Formula & Space group & Method & Remark & Net moment per formula unit [μB] \\
\hline
HfSe$_3$ & P2$_1$/m & HSE06+D3 & - & 0.00 \\
HgNa$_2$S$_2$ & Pbca & r2SCAN+rVV10 & - & 0.00 \\
AlCo$_4$Ti$_3$ & P4/mmm & LDA & - & 1.54 \\
GeN$_2$TeTiZr$_5$ & Pmmn & PBEsol & - & 0.00 \\
AsK$_3$ & Fm-3m & r2SCAN+rVV10 & - & 0.00 \\
AsCo & Pnma & r²SCAN & - & 0.3 \\
Ca$_2$GePt$_2$ & Immm & r²SCAN & - & 0.00 \\
AlFe$_4$GeO$_8$ & P2$_1$3 & r²SCAN & - & 17.00 \\
Al$_2$CaS$_4$ & I-4 & r²SCAN & - & 0.00 \\
MgO$_5$Si$_2$ & Pbcn & r²SCAN & - & 0.00 \\
CuC$_6$O$_2$NH$_4$ & P2$_1$/c & r2SCAN+rVV10 & - & 0.00 \\
PtS$_2$Te$_2$Ti & P3m1 & MVS & - & 0.21 \\
Ag$_3$Na$_3$NiO$_6$Zn$_2$ & P31m & PBEsol & another spin order may be lower & 2.77 \\
RbK2CrO4 & Fmm2 & r2SCAN+U & - & 0.00 \\
AgCdInS3 & C222 & r2SCAN+rVV10 & - & 0.00 \\
AgGaHg$_2$Te$_4$ & I-42m & HSE06 & - & 0.00 \\
Hf$_3$S$_2$Se$_6$V & Cm & HSE06+D3(BJ) & another spin order may be lower & 1.00 \\
BaPdF4 & I4/mcm & r2SCAN+rVV10 & - & 0.00 \\
Al$_2$As$_2$SeSn & R3m & r²SCAN & - & 0.00 \\
Y3AlBr3 & Pm-3m & r²SCAN & - & 0.00 \\
Ce$_4$CuGa$_6$Pd$_8$Pt & I-42m & PBEsol & another spin order may be lower & 2.26 \\
Au2BiSb3 & R-3 & r²SCAN & - & 0.00 \\
BaCuScTe$_3$ & Cmcm & r2SCAN+rVV10 & - & 0.00 \\
K$_2$SiTe$_4$Tl$_2$ & C2/c & r²SCAN & - & 0.00 \\
CsPaS$_3$ & Cmcm & r2SCAN+rVV10 & - & 0.00 \\
H$_5$P$_3$Si$_2$ & R3 & r²SCAN & - & 0.00 \\
Ba$_3$Sb$_2$ & P-3m1 & PBE & - & 0.00 \\